First-principles data

Pb$_{6}$Sn$_{2}$Se$_{3}$Te$_{5}$ in Amm2 | DFT (PBEsol) | cell volume 990.3 Å³ | number of formula units Z 2
GaAl$_{3}$Se$_{6}$ in P6 | r2SCAN meta-GGA | unit cell volume 3055 Å³ | number of formula units Z 6 | volume per atom 50.92 Å³
YSc$_{2}$GaN$_{4}$ in I-4m2 | PET-OMat-S (machine-learned potential) | conventional cell volume (Z = 2) 194.1 Å³ | volume per atom 12.13 Å³
Zn$_{2}$CdTe$_{3}$ in Cmc2$_{1}$ | MACE-MPA-0 (machine-learned potential) | volume of the conventional unit cell 768.1 Å³ | number of atoms in the cell 24
Y2RhSi2 in P4/mbm | HSE06 hybrid DFT | volume of the conventional unit cell (Z = 2) 189.7 Å³
ordered Cs$_{1.5}$Rb$_{0.5}$N$_{3}$Br in P4 | r2SCAN meta-GGA | volume of the unit cell 323.5 Å³ | number of atoms in the cell 12
YScInN3 in Imm2 | r2SCAN+rVV10 | unit cell volume (12 atoms) 154.6 Å³
Ba$_{2}$Ru$_{2}$Ge$_{2}$C in C2/m | r2SCAN meta-GGA | volume of the unit cell (Z = 2) 322.4 Å³
Lu$_{6}$PS$_{4}$ in Cmcm | HSE06 hybrid DFT | cell volume 899.8 Å³ | number of formula units Z 4 | volume per atom 20.45 Å³
CaV(PO$_{4}$)$_{2}$ in C2/m | r2SCAN+U | unit cell volume (Z = 2) 286.6 Å³ | volume per atom 11.94 Å³
CsFeO$_{2}$ in Fd-3m | r2SCAN+U | unit-cell volume (Z = 8) 622.4 Å³
willemite-II Si3N4 in I-43d | DFT (PBEsol) | unit cell volume 268.6 Å³ | number of formula units Z 4
LaCdO2Br in I4mm | DFT (PBEsol) | volume of the conventional unit cell (10 atoms) 209.5 Å³
lead(II) fluoride in Fm-3m | r2SCAN meta-GGA | unit cell volume 207.4 Å³ | number of formula units Z 4
BaMgSe2O8 in R-3 | r2SCAN meta-GGA | volume of the conventional unit cell (hexagonal axes) 495.0 Å³ | number of atoms in the cell 36
TlPb$_{2}$AcBr$_{8}$ in P2/m | r2SCAN+rVV10 | cell volume V (Z = 1) 459.5 Å³
Ca3TaN3 in Cmcm | DFT (PBEsol) | cell volume V (28 atoms) 469.2 Å³
Na$_{3}$ScGe$_{2}$Se$_{6}$ in C2 | r2SCAN+rVV10 | unit cell volume 603.1 Å³ | number of formula units Z 2
AgInTe2 in I-42d | PBEsol+D3(BJ) | cell volume V 508.7 Å³ | number of formula units Z 4 | volume per atom 31.80 Å³
shcherbinaite (vanadium(V) oxide) | PBE+D3 | cell volume (14 atoms) 181.2 Å³
InZrS2 in R-3m | r2SCAN+rVV10 | volume of the conventional unit cell (hexagonal axes, 12 atoms) 291.2 Å³
Cd$_{4}$SeS$_{2}$Te in Cm | HSE06 hybrid DFT | unit-cell volume 458.6 Å³ | number of formula units Z 2
Li$_{2}$AgF$_{5}$ in C2/c | r2SCAN meta-GGA | cell volume V 374.7 Å³ | number of formula units Z 4 | volume per atom 11.71 Å³
TaMnIrNi in Pmmm | DFT (PBEsol) | volume of the unit cell 52.57 Å³ | number of atoms in the cell 4
TaCu in Pm-3m | mBEEF | unit-cell volume (2 atoms) 29.03 Å³
KZn11 in I41/amd | r2SCAN meta-GGA | unit cell volume 771.4 Å³ | number of formula units Z 4
HfWO$_{4}$ in Cmmm | r2SCAN meta-GGA | cell volume (Z = 2) 144.5 Å³
GdCoSi$_{3}$ in Fmm2 | HSE06 hybrid DFT | volume of the conventional unit cell 310.0 Å³ | number of atoms in the cell 20 | volume per atom 15.50 Å³
LuCo$_{3}$B$_{2}$ in P6/mmm | RPBE | cell volume V (Z = 1) 65.28 Å³
La$_{2}$FeAlO$_{6}$ in R-3 | DFT (PBEsol) | cell volume (hexagonal axes) 323.6 Å³ | number of atoms in the cell 30
HfCu$_{4}$Ag in F-43m | r2SCAN meta-GGA | unit cell volume (24 atoms) 327.6 Å³
fluorite calcium fluoride | DFT (PBE) | unit cell volume (12 atoms) 169.2 Å³